Simulation summary

## CuCoBr4 in I-4, No. 82
r2SCAN+U+rVV10 results
mean Bader basin volume (Cu): 13.8 Å³
mean Bader basin volume (Co): 13.2 Å³
mean Bader basin volume (Br): 35.5 Å³

## C12H8Cl2FeN4 in P2_1/c, No. 14
r2SCAN+rVV10 results
field gradient Vzz (Fe): 20.0 ×10²¹ V/m²
field gradient's asymmetry (Fe): 0.39
field gradient Vzz (Cl): -7.22 ×10²¹ V/m²
field gradient's asymmetry (Cl): 0.40
quadrupole coupling size (Cl): 14.3 MHz
highest NQR line (Cl): 7.31 MHz

## Zn4P6N12S in I-43m, No. 217, (211) facet, terminated by a half-occupied layer of N over 2 P, from the bulk band edges
r2SCAN results
surface ionization energy: 7.0 eV

## wurtz-kesterite Li2ZnSnS4
r2SCAN results
remark: signs depend on the cell's orientation
piezoelectric strain coefficient (d11): -5.3 pC/N
piezoelectric strain coefficient (d12): 2.0 pC/N
piezoelectric strain coefficient (d13): 4.0 pC/N
piezoelectric strain coefficient (d15): -0.9 pC/N
piezoelectric strain coefficient (d24): 0.9 pC/N
piezoelectric strain coefficient (d26): 9.0 pC/N

## FeSiB in Cmcm, No. 63
r2SCAN results
density: 5.26 g/cm³
energy above competing phases: 292 meV/atom
cohesive energy: 5.11 eV/atom
states at Fermi level: 0.33 per eV per atom

## hexagonal InN(11-20) covered by antiperovskite Ti3InN(100)
r2SCAN+rVV10 with HSE06 band edges results
remark: this method failed a lab check: a barrier's change between two metals on one substrate
electron barrier: -0.79 eV
hole barrier: 1.48 eV

## Y2Ti3Si4 in P2_1/c, No. 14, (010) facet, terminated by YTi over Si
r2SCAN results
outer atoms move out from slab middle (Y): -0.01 Å
outer atoms move out from slab middle (Ti): -0.20 Å

## Pt(001) on AlF3(11−20) (rhombohedral trifluoride structure)
r2SCAN+rVV10 with HSE06 band edges results
electron barrier: 2.60 eV

## VRu6Ga5 in Immm
r2SCAN results
elastic constant (C44): 118 GPa
elastic constant (C55): 91.0 GPa
elastic constant (C66): 118 GPa

## Bi3Mn2O7 in Cm, No. 8
r2SCAN+U results
largest spin moment within a sphere: 4.01 μB
mean spin splitting in the top 1 eV of filled states: 0.012 eV
mean spin splitting in the bottom 1 eV of empty states: 0.017 eV
best other order less best altermagnet: 0.5 meV per magnetic atom

## CaAl2O4 in P21/m, Si on Al's site, site 2e at 0.84 0.25 0.89
DD-RSH-CAM results
remark: further charges may be stable
transition level above valence band (+1/0): 7.93 eV
transition level below conduction band (+1/0): 0.84 eV
transition level above valence band (0/-1): 8.16 eV
transition level below conduction band (0/-1): 0.61 eV

## CaZr(PO4)2 in I-4m2
HSE06 results
calculated band gap: 5.7 eV

## RuRh2IrGa4 in R-3m, No. 166
r2SCAN results
colour CIELAB (L*): 75
colour CIELAB (a*): -1
colour CIELAB (b*): 1
colour CIELAB (C*): 1

## Sc4InGaN2 in P-6m2, No. 187
r2SCAN results
volume: 16 Å³/atom

## ScTiNi2Sn2 in R3m, No. 160, (10-11) facet, terminated by Sc over Sn and, on the other side, terminated by Ni over Sn
r2SCAN results
mean surface energy: 1.84 J/m²
mean tensile surface stress averaged over directions: 0.6 N/m

## MgSnSb2 in I-42d, No. 122
r2SCAN results
Frohlich mass (hole): 0.25 m_e
Frohlich mass (electron): 0.076 m_e

## FrCoFeF6 in Imma, No. 74
r2SCAN+U results
magnetisation: 0.16 T

## PrSc3S6 in P21/m
HSE06 results
remark: 4f levels left out
calculated band gap: 1.4 eV

## Y2TiPt3Ge4 in P-4m2, No. 115
r2SCAN results
plasma frequency: 3.27 eV
rms Fermi velocity: 4.68 ×10⁵ m/s
resistivity times mean free path: 25.8 ×10⁻¹⁶ Ω m²
lowest plasma frequency: 1.00 eV
highest plasma frequency: 3.94 eV
resistivity times mean free path along best axis: 18.6 ×10⁻¹⁶ Ω m²

## Ti2NbAu2B4 in R-3m, No. 166, spin-restricted
r2SCAN results
formation energy: -0.7 eV/atom

## SrMgSe2 in R-3m, No. 166
PET-OMat-S (machine-learned potential) results
lowest optical phonon at the zone centre (negative if imaginary): 108.7 cm⁻¹

## AgGaSiSe4 in I-4, Eu on Ag's site, in the growth that favours it most
r2SCAN+rVV10 with HSE06 band edges results
formation energy with Fermi level in mid gap: 1.78 eV

## P63/mmc MoSe2(0001) on F-43m CdS(110)
r2SCAN+rVV10 results
work of separation: 0.267 J/m²
shortest distance across: 3.39 Å
interface dipole: -0.227 eV

## Ti8Nb2Ir in C2/m, No. 12
r2SCAN results
magnetic moment: 0.0 μB/atom